Calculated properties

## Be3W2Si (P6_3/mmc)
SCAN results
unit-cell volume: 129.4 Å³
number of formula units Z: 2

## La4Al3GaO12 (P-1)
r²SCAN+rVV10 results
unit-cell volume: 220.7 Å³
number of formula units Z: 1